Computed values

tetragonal YZnAsO (P4/nmm, No. 129) by r2SCAN with HSE06 band edges => p type limit above valence band -0.62 eV, n type limit below conduction band 0.86 eV
Li3YSe3 (R-3) by DFT-r2SCAN => electron mass (in the ab plane) 0.91 m_e, electron mass (along c) 4.2 m_e
zinc-blende cadmium sulphide, electrons in the conduction band by HSE06+SOC => Seebeck coefficient at 600 K (doping 1e+18 per cm³) -359 μV/K, Seebeck coefficient at 600 K (doping 1e+19 per cm³) -175 μV/K, Seebeck coefficient at 600 K (doping 1e+20 per cm³) -54 μV/K
Zr4SbN2S (P-6m2) by DFT-r2SCAN => resistivity times mean free path along worst axis 32.6 ×10⁻¹⁶ Ω m²
cubic KI (110)/tetragonal BaHfN2 (001) heterojunction by r2SCAN+rVV10 with HSE06 band edges => valence offset (film less substrate) -3.08 eV, conduction offset (film less substrate) -0.51 eV
film of Ru (0001) on YPO4 (100) (zircon type) by r2SCAN+rVV10 => spacing 2.14 Å
monoclinic MgGe2VO6 (P21/c, No. 14) by r2SCAN+U => shear modulus 56.4 GPa, Young's modulus 147 GPa, Poisson ratio 0.30, density 4.54 g/cm³, hydrostatic bulk modulus 121 GPa, universal anisotropy index 0.17
tetragonal Ba5Rh2Ag (I4/mcm, No. 140) by DFT-r2SCAN => interband ε2 (3 eV) 9.1, interband ε2 (5 eV) 2.6